Simulation summary

Task: estimate the r²SCAN+rVV10 result for a-Te$_{0.66}$Ge$_{0.18}$Ga$_{0.16}$ (remark: a learned potential made the glass; this method failed its lab check; its conductivities tend to be low).
Answer: κ$_{AF}$ at 100 K 0.126 W m⁻¹ K⁻¹, κ$_{AF}$ at 150 K 0.131 W m⁻¹ K⁻¹, κ$_{AF}$ at 200 K 0.133 W m⁻¹ K⁻¹, κ$_{AF}$ at 250 K 0.134 W m⁻¹ K⁻¹, κ$_{AF}$ at 400 K 0.135 W m⁻¹ K⁻¹ and κ$_{AF}$ at 500 K 0.135 W m⁻¹ K⁻¹